1. MgSn(BO3)2 in R-3: r²SCAN dω_max/dP 4.8 cm-1/GPa, mode gamma of the highest-energy phonon 0.57, lowest mode Grüneisen constant from 50 cm-1 upwards -0.09, B 148 GPa
2. Ba3Rh(BO3)3 in R-3: r²SCAN volume 13.2 Å3/atom
3. monoclinic HfO2, hafnium-site tantalum: r²SCAN with HSE06 band edges ZPL energy for hole capture by the 0 charge state 4.46 eV, Franck-Condon shift dFC for capture of a hole by a center of charge 0 0.83 eV, average phonon energy ⟨ħω⟩ for hole trapping at a defect of charge 0 79 meV, lower bound on the Huang–Rhys factor S for hole capture in charge state 0 10.6, ΔEb (classical, nonradiative hole capture, q = 0) 3.96 eV, PL band maximum ħω_max for radiative capture of a VBM hole in charge state 0 3.63 eV
4. beta-Zn2P2O7 in C2/m, O vacancy, site 8j at 0.22 0.15 0.22, in the growth that favours it most: r²SCAN with HSE06 band edges (remark: further charges may be stable) formation energy in the +2 charge state with the Fermi level at the valence band maximum -4.62 eV, formation energy in the +1 charge state with the Fermi level at the valence band maximum -0.95 eV, formation energy in the 0 charge state with the Fermi level at the valence band maximum 1.31 eV
5. Cd2Al2O5 in Cc: an optimally tuned hybrid (PBE-based, with a spin-orbit correction) computed energy difference ΔEg between the smallest direct and fundamental band gaps using the optimally tuned (OT) hybrid 0.02 eV
6. K2PdP2 in Cmcm: HSE06 + SOC ratio of a-axis electrical conductivity to relaxation time at 900 K without doping 0.00059 ×10¹⁸ per Ω m s, conductivity-to-relaxation-time ratio (undoped, b direction, 900 K) 0.00012 ×10¹⁸ per Ω m s, σc/τ (undoped, 900 K) 0.00079 ×10¹⁸ per Ω m s
7. ZrGe on Si(110): r²SCAN with HSE06 band edges φBn 0.453 eV, φBp 0.666 eV
8. Mo5GeB2 in I4/mcm: r²SCAN magnetic moment 0.00 Bohr magnetons per atom